Simulation summary

r2SCAN+rVV10 predicts that C12H10AgN5O3 (space group P-1, no. 2) has an effective mass of holes in the [110] direction of 5.2 m_0.
hybrid DFT (HSE06) gives electron transport in O2SeSm2 (space group P-3m1, no. 164) a 300 K Seebeck coefficient when doped to 1e+18 carriers per cubic centimeter of -485 μV/K, a 300 K Seebeck coefficient when doped to 1e+19 carriers per cubic centimeter of -290 μV/K, a 300 K Seebeck coefficient when doped to 1e+20 carriers per cubic centimeter of -118 μV/K and a 300 K Seebeck coefficient when doped to 1e+21 carriers per cubic centimeter of -34 μV/K.
DFT (r2SCAN) gives AgCa4Ga (space group C2/c, no. 15) an energy above the ground-state hull of 51 meV per atom, a cohesive energy (E_coh) of 2.61 eV per atom and a density ρ of 2.94 g/cc.
DFT (r2SCAN) predicts that Ni6AsP (space group Amm2) has a mean atomic volume of 11.1 Å³/atom.
r2SCAN with HSE06 band edges gives Si on N's site in CaSiN2 (space group Pbca) (site 8c at 0.15 0.72 0.04, in the growth that favours it most) (remark: further charges may be stable) a defect formation energy of the +2 charge state for EF at the valence band edge of 1.19 eV, a defect formation energy of the +1 charge state for EF at the valence band edge of 2.59 eV, a defect formation energy of the 0 charge state for EF at the valence band edge of 4.26 eV and a defect formation energy of the -1 charge state for EF at the valence band edge of 6.67 eV.
DFT (r2SCAN) gives Zr5Ir3 (space group P63/mcm) a TCR at 300 K of 0.35 % per K, a resistivity ρ at T = 77 K of 22 micro-ohm cm, a lowest 8 nm nanowire resistivity among the three axes at 300 K of 68 micro-ohm cm, a current-weighted MFP at 300 K of 1.8 nm, a Drude relaxation time at 300 K of 5.7 fs and an electron thermal conductivity ke at 300 K (WF law) of 6.3 W/(m·K).
DFT (r2SCAN) predicts that rock-salt lanthanum monoxide has a density ρ of 7.50 g/cc and a D(EF) of 0.518 per eV per atom.
HISS gives a (11-20)-oriented surface of AlLuMgO4 (space group R3m, no. 160) (8.4-Å-thick slab) (remark: doubtful: it includes the strain energy of another functional's geometry) a surface formation energy of 1.25 J/m2.
DFT (r2SCAN) predicts that a (11-20)-oriented surface of AlAsGe2Si2 (space group P3m1, no. 156) has a surface formation energy of 1.21 J/m2.
r2SCAN with HSE06 band edges gives a nitrogen-for-oxygen substitution (N_O) in LaOPZn (space group P4/nmm, no. 129) a trap level Et − Ev (0/1-) of 0.02 eV and a trap depth Ec − Et (0/1-) of 1.42 eV.
DFT (r2SCAN) gives O12Y4Zr3 (space group P1, no. 1) (remark: signs depend on the cell's orientation) a piezoelectric constant e21 of 0.00 C/m², a piezoelectric constant e22 of 0.62 C/m², a piezoelectric constant e23 of 0.29 C/m², a piezoelectric constant e24 of -0.15 C/m², a piezoelectric constant e25 of -0.07 C/m² and a piezoelectric constant e26 of -0.06 C/m².
DFT (r2SCAN) gives BrClF2Sr2 (space group P4mm, no. 99) a mean atomic volume of 20.9 Å³/atom.
r2SCAN+rVV10 gives Rb2S3Si (space group C2/m, no. 12) an ω_max of 626 1/cm, a maximum longitudinal phonon frequency at the Gamma point of 626 1/cm, a phonon band center of 201 1/cm, a ΘD from the first moment of the phonon DOS of 385 K, a largest gap in the phonon spectrum of 92 1/cm and a zero-point energy of 37.3 meV per atom.
r2SCAN+D3(BJ)-ATM gives AlInO6W (space group P-31c, no. 163) ((0001) plane strained biaxially by +3%, remaining dimensions unchanged) a strain-induced change in total energy of 29.60 meV per atom and a mean in-plane stress (negative in compression) of 13.56 GPa.
DFT (r2SCAN) gives Hf2PPd8 (space group Immm, no. 71) a Hf 5d PDOS per atom integrated over occupied states of 2.7, an occupied Hf 5d band center relative to the Fermi level of -3.28 eV, a Pd 4d PDOS per atom integrated over occupied states of 9.2, an occupied Pd 4d band center relative to the Fermi level of -3.52 eV, a P 3p PDOS per atom integrated over occupied states of 3.5 and an occupied P 3p band center relative to the Fermi level of -5.26 eV.
DFT (LDA) predicts that a (101)-oriented surface of AgAs2Sc (space group P4/nmm, no. 129) (10.7-Å-thick slab) has a D(E) averaged from about 0.2 eV below to about 0.2 eV above EF of 0.347 states/eV per atom.